First-principles data

| Compound | Symmetry | Method | Result |
|---|---|---|---|
| Ni9IrGe2 | P4/mmm | DFT-r2SCAN | unit cell volume (Z = 1) 135.1 Å³ |
| SrAg2AuGa4 | I4/mmm | DFT-PBEsol | unit cell volume (Z = 4) 652.8 Å³; volume per atom 20.40 Å³ |
| PdAg5 | Cmmm | r2SCAN+D3(BJ)-ATM | unit cell volume (Z = 2) 199.3 Å³; volume per atom 16.61 Å³ |
| Cr2SiBi | P-1 | r2SCAN+rVV10 | unit cell volume (48 atoms) 848.2 Å³ |
| Mg3BN3 | P63/mmc | DFT-r2SCAN | unit cell volume 173.2 Å³; number of atoms in the cell 14; volume per atom 12.37 Å³ |
| FeRhNi2 | I4/mmm | PET-OMat-S (machine-learned potential) | unit cell volume 96.62 Å³; number of atoms in the cell 8 |
| NiCuIn4 | P4/mmm | PET-OMat-S (machine-learned potential) | unit cell volume 124.7 Å³; number of atoms in the cell 6 |
| SnSi3CGe3 | Cm | DFT-PBEsol | unit cell volume 314.9 Å³; number of atoms in the cell 16 |
| Sc2Pt2Zn | C2/m | HISS | unit cell volume (Z = 2) 180.5 Å³ |
| LiTaO2 | P63/mmc | PET-OMat-S+D3(BJ) (machine-learned potential) | unit cell volume (Z = 2) 74.75 Å³ |
| FeB-type YNi | - | r2SCANh | unit cell volume 159.0 Å³; number of formula units Z 4 |
| CsBiSiO4 | P21/m | DFT-r2SCAN | unit cell volume 266.4 Å³; number of atoms in the cell 14 |
| A15 Mo3Ga | Pm-3n | PET-OMAD-S (machine-learned potential) | unit cell volume 118.4 Å³; number of formula units Z 2 |
| Mn(TeO3)2 | P21/c | DFT-PBE | unit cell volume (Z = 2) 276.8 Å³; volume per atom 15.38 Å³ |
| C5H3I2N | Fmm2 | r2SCAN+D3(BJ) | unit cell volume (44 atoms) 709.2 Å³ |
| Cs2Cd2SnTe4 | C2/m | MACE-MPA-0 (machine-learned potential) | unit cell volume 726.9 Å³; number of atoms in the cell 18 |
| Ge2Se3 | R-3 | r2SCAN+rVV10 | unit cell volume (hexagonal axes, Z = 6) 691.6 Å³ |
| PaTa2 | I4/mmm | DFT-r2SCAN | unit cell volume (Z = 6) 361.6 Å³ |
| MoPN3 | Amm2 | DFT-PBEsol | unit cell volume 132.2 Å³; number of atoms in the cell 10 |
| TiRuFeGe | F-43m | DFT-PBEsol | unit cell volume 203.3 Å³; number of formula units Z 4 |
| LiAlGe3 | Pnma | HSE06+D3 | unit cell volume (Z = 4) 386.8 Å³; volume per atom 19.34 Å³ |
| Mg5O(OH)8 | P-3m1 | r2SCAN+rVV10 | unit cell volume (Z = 1) 176.4 Å³ |
| TiSi2O6 | C2 | DFT-PBE | unit cell volume (Z = 2) 271.0 Å³ |
| ScSeF | P63/mmc | AM05 | unit cell volume 93.69 Å³; number of formula units Z 2 |
| fcc nickel | - | PW91 | unit cell volume 43.58 Å³; number of atoms in the cell 4 |
| cubic bismuth(III) fluoride | - | WC | unit cell volume (Z = 4) 186.5 Å³; volume per atom 11.66 Å³ |
| Sr4AuN2Cl | P2/m | DFT-r2SCAN | unit cell volume (Z = 1) 189.9 Å³ |
| HgZn2Te3 | Cc | DFT-HSE06 | unit cell volume (Z = 4) 742.1 Å³ |
| Hf4Ti3In2PbB6N2 | P3m1 | DFT-r2SCAN | unit cell volume (Z = 1) 237.1 Å³; volume per atom 13.17 Å³ |
| ErCuSb2 | P4/nmm | DFT-r2SCAN | unit cell volume 178.6 Å³; number of formula units Z 2 |
| Ni2GeAl | P4/mmm | DFT-PBE | unit cell volume (4 atoms) 49.62 Å³ |
| CaAlNO | Pmc21 | DFT-r2SCAN | unit cell volume (Z = 2) 106.5 Å³ |